r²SCAN gives Fe2 In1 Zr2 (#65) an energy above hull of 128 meV/atom, a cohesive energy of 4.79 eV/atom, a states at Fermi level of 0.58 per eV per atom, an unenhanced Sommerfeld coefficient of 6.85 mJ/(mol K²) and a density of 7.44 g/cm³.
r2SCAN, harmonic, at constant volume gives Ag1 O2 Sm1 (#166) a harmonic heat capacity at 298 K by r2SCAN of 84.4 J/(mol K).
r²SCAN gives ordered Y$_{3}$CSe$_{1.5}$S$_{0.5}$ (#12) an energy above hull of 0.0 meV/atom, a cohesive energy of 5.91 eV/atom, a states at Fermi level of 0.33 per eV per atom, an unenhanced Sommerfeld coefficient of 4.62 mJ/(mol K²) and a density of 5.44 g/cm³.
r2SCAN+rVV10 gives CrSbS3 (Pnma) an isochoric heat capacity (50 K) of 25.0 J/(mol K), an isochoric heat capacity (100 K) of 60.5 J/(mol K), an isochoric heat capacity (200 K) of 99.5 J/(mol K), an isochoric heat capacity (298 K) of 112.0 J/(mol K), an isochoric heat capacity (600 K) of 121.5 J/(mol K) and an isochoric heat capacity (1000 K) of 123.5 J/(mol K).